DFT results

1. HfZrN2 in P4/mmm, #123: r2SCAN+rVV10 cell volume 46.86 Å³, number of formula units Z 1
2. Ag3PS4 in Pmn21, #31: r2SCAN meta-GGA cell volume (Z = 2) 343.5 Å³
3. K2TaCl6 in P21/c, #14: r2SCAN+rVV10 cell volume (Z = 2) 476.1 Å³
4. ScHfCoIr in F-43m, #216: r2SCAN meta-GGA cell volume 264.2 Å³, number of atoms in the cell 16, volume per atom 16.51 Å³
5. RbLaAs in Imm2, #44: PET-OMat-S (machine-learned potential) cell volume (12 atoms) 411.0 Å³, volume per atom 34.25 Å³
6. Mg2Pb2SnS5 in R3m, #160: vdW-DF-C09 cell volume (hexagonal axes) 676.7 Å³, number of atoms in the cell 30
7. Al4PAs2Sb in Amm2: PBE+D3(BJ) cell volume 377.6 Å³, number of formula units Z 2, volume per atom 23.60 Å³
8. Cd4Se2STe in Pm, #6: HSE06 hybrid DFT cell volume (8 atoms) 236.5 Å³
9. Ti3Sn in Pm-3m, #221: WC cell volume (4 atoms) 69.66 Å³, volume per atom 17.41 Å³
10. Y4Ru2Zn in R-3m: r2SCAN meta-GGA cell volume (hexagonal axes) 478.4 Å³, number of formula units Z 3, volume per atom 22.78 Å³
11. Na7Bi3 in I4/m: GGA-PBE cell volume 1167 Å³, number of atoms in the cell 40, volume per atom 29.18 Å³
12. LiVOsPb in F-43m: SOGGA cell volume (16 atoms) 242.2 Å³, volume per atom 15.14 Å³